Simulation summary

PET-OMAD-S (machine-learned potential) predicts that Hg6MgTe7 (space group R3m, rhombohedral) has a unit cell volume (hexagonal axes) of 1447 Å³ and a number of atoms in the cell of 42.

PBE predicts that AgAlSiS4 (space group Pc) has a unit cell volume (Z = 2) of 315.0 Å³.

r²SCAN gives Hg3Li8S6 (space group C2, monoclinic) a unit cell volume of 639.9 Å³ and a number of atoms in the cell of 34.

OFR2 gives GaHf2N (space group R3m, rhombohedral) a unit cell volume (hexagonal axes, Z = 3) of 181.8 Å³ and a volume per atom of 15.15 Å³.

r²SCAN gives MnTe (manganese monotelluride) (space group P63/mmc, hexagonal) a unit cell volume of 97.92 Å³ and a number of formula units Z of 2.

r²SCAN predicts that Y2H2S (space group P-3m1) has a unit cell volume of 77.40 Å³, a number of atoms in the cell of 5 and a volume per atom of 15.48 Å³.

r²SCAN gives PtIr3Sc2Si4 (space group P-4m2, tetragonal) a unit cell volume (10 atoms) of 158.7 Å³ and a volume per atom of 15.87 Å³.

r²SCAN predicts that PbCaGe2O6 (space group Fm-3m, cubic) has a unit cell volume of 437.5 Å³, a number of atoms in the cell of 40 and a volume per atom of 10.94 Å³.